First-principles data

When holes in half-Heusler FeZrTe is calculated with r2SCAN+SOC (remark: The undoped crystal's own electrons and holes change the coefficient by 10 μV/K or more up to 10¹⁸ per cm³ at 900 K, and the second set's often at heavier doping and lower temperature too. Those values hang on the gap, and on giving electrons and holes the same relaxation time. r2SCAN usually makes a gap too narrow. HSE06 gives these bands a gap of 1.77 eV), the Seebeck coefficient (1e+18 cm⁻³ doping, 900 K) is 729 μV K⁻¹, the Seebeck coefficient (1e+19 cm⁻³ doping, 900 K) is 622 μV K⁻¹, the Seebeck coefficient (1e+20 cm⁻³ doping, 900 K) is 426 μV K⁻¹ and the Seebeck coefficient (1e+21 cm⁻³ doping, 900 K) is 233 μV K⁻¹.
We ran r2SCAN+SOC on holes in BaSr2MgSi2O8 (P-3m1) and found that its Seebeck coefficient (1e+18 cm⁻³ doping, 900 K) is 861 μV K⁻¹, its Seebeck coefficient (1e+19 cm⁻³ doping, 900 K) is 662 μV K⁻¹, its Seebeck coefficient (1e+20 cm⁻³ doping, 900 K) is 464 μV K⁻¹ and its Seebeck coefficient (1e+21 cm⁻³ doping, 900 K) is 267 μV K⁻¹.
When electrons in VN (I41md) is calculated with HSE06+SOC, the Seebeck coefficient (1e+18 cm⁻³ doping, 900 K) is 104 μV K⁻¹, the Seebeck coefficient (1e+19 cm⁻³ doping, 900 K) is 27 μV K⁻¹, the Seebeck coefficient (1e+20 cm⁻³ doping, 900 K) is -313 μV K⁻¹ and the Seebeck coefficient (1e+21 cm⁻³ doping, 900 K) is -200 μV K⁻¹.
We ran HSE06+SOC on electrons in Sr2MgBiSb (Cmc21) and found that its Seebeck coefficient (1e+18 cm⁻³ doping, 900 K) is -494 μV K⁻¹, its Seebeck coefficient (1e+19 cm⁻³ doping, 900 K) is -330 μV K⁻¹ and its Seebeck coefficient (1e+20 cm⁻³ doping, 900 K) is -156 μV K⁻¹.
We ran HSE06+SOC on electrons in Ba₃SrMg₄F₁₆ (Cm, #8) and found that its Seebeck coefficient (1e+18 cm⁻³ doping, 900 K) is -557 μV K⁻¹, its Seebeck coefficient (1e+19 cm⁻³ doping, 900 K) is -360 μV K⁻¹ and its Seebeck coefficient (1e+20 cm⁻³ doping, 900 K) is -175 μV K⁻¹.
We ran r2SCAN+SOC on holes in La5B4N9 (Pbcm) and found that its Seebeck coefficient (1e+18 cm⁻³ doping, 900 K) is 717 μV K⁻¹, its Seebeck coefficient (1e+19 cm⁻³ doping, 900 K) is 521 μV K⁻¹, its Seebeck coefficient (1e+20 cm⁻³ doping, 900 K) is 323 μV K⁻¹ and its Seebeck coefficient (1e+21 cm⁻³ doping, 900 K) is 125 μV K⁻¹.
We ran r2SCAN+SOC on electrons in ordered Ga₀.₂₅Al₀.₇₅As (P4̄3m, #215) and found that its Seebeck coefficient (1e+18 cm⁻³ doping, 900 K) is -504 μV K⁻¹, its Seebeck coefficient (1e+19 cm⁻³ doping, 900 K) is -319 μV K⁻¹ and its Seebeck coefficient (1e+20 cm⁻³ doping, 900 K) is -192 μV K⁻¹.
We ran HSE06+SOC on electrons in K₂GeSe₃ (P1̄, #2) and found that its Seebeck coefficient (1e+18 cm⁻³ doping, 900 K) is -689 μV K⁻¹, its Seebeck coefficient (1e+19 cm⁻³ doping, 900 K) is -491 μV K⁻¹, its Seebeck coefficient (1e+20 cm⁻³ doping, 900 K) is -294 μV K⁻¹ and its Seebeck coefficient (1e+21 cm⁻³ doping, 900 K) is -102 μV K⁻¹.